DFT results

DySCl (P2_1/c)
functional: r²SCAN shifted to the HSE06 gap
remark: 4f levels left out
lowest photon energy with direct absorption coefficient α_dir ≥ 1 μm⁻¹: 3.90 eV
calculated absorption threshold measured from the band-gap energy: 0.14 eV
lowest photon energy with direct absorption coefficient α_dir ≥ 10 μm⁻¹: 3.99 eV
direct contribution to the absorption coefficient at 589 nm: 0.00 per μm
limiting efficiency of a 0.5-micrometre-thick solar cell based on the direct absorption spectrum: 0.1 %